DFT results

MgW4O12 (P1) by r2SCAN+U and HSE06 (remark: signs depend on the cell's orientation) => piezoelectric strain constant d11 -2.3 pC/N, piezoelectric strain constant d12 1.5 pC/N, piezoelectric strain constant d13 0.3 pC/N, piezoelectric strain constant d14 9.6 pC/N, piezoelectric strain constant d15 -7.4 pC/N, piezoelectric strain constant d16 -24.6 pC/N
Fm-3m NdTe(100) on P-3m1 La2O2S(01-11) by r2SCAN+rVV10 => shortest nearest-neighbor distance across the interface 2.23 angstrom, interfacial dipole energy 0.89 eV
NaBH4 (P42/nmc) by B3LYP => E_form -0.41 eV per atom; vs experimental value: NaBH4 (Fm-3m): formation enthalpy -188.6 kJ/mol (298 K)
Ba4AgAuO6 (Cmcm, #63), N_O center, on the 8e position, fractional coordinates 0.15, 0, 0 by r2SCAN with HSE06 band edges => zero-phonon transition energy for electron capture by the q = 0 defect 1.59 eV, relaxation energy E_rel (electron capture, initial charge 0) 0.64 eV, mean phonon energy of the q → q − 1 electron-capture transition with q = 0 44 meV, PL band maximum ħω_max for radiative capture of a CBM electron in charge state 0 0.96 eV
AuV2O6 (P-1, #2) by HSE06 => calculated Eg (direct) 1.67 eV, calculated band gap in the presence of spin-orbit coupling 1.55 eV
Sr6In2O (Fm-3m, #225) by r²SCAN => volume magnetization μ0M 0.052 T, DOS spin polarization at EF -28 %
MoPd7 (P-6m2, #187) by EAM (force field) (remark: without LO-TO splitting) => highest Γ-point phonon frequency 207 cm-1
a-O66.67Ti33.33, F_O center, averaged over sites by HSE06 (remark: this method failed its lab check; a learned potential made the glass) => (+/0) level relative to the valence band maximum 3.59 eV, donor ionization energy (+/0) 0.65 eV